Simulation summary

orthorhombic ZrMnTlTe3 [Cmcm, No. 63] | r²SCAN+rVV10 | magnetic moment per atom: 0.67 μ_B/atom
monoclinic NpCuO4 [P21/c, No. 14] | r²SCAN+U | magnetic moment per atom: 0.00 μ_B/atom
cubic CoFeGe2 [Pm-3m, No. 221] | r²SCAN | magnetic moment per atom: 0.30 μ_B/atom
tetragonal V3NbY4Si4 [I-42m, No. 121], cell parameters taken from Sc4NbV3Si4 | GGA-PBEsol (remark: doubtful: two programs disagree under PBEsol) | magnetic moment per atom: 0.12 μ_B/atom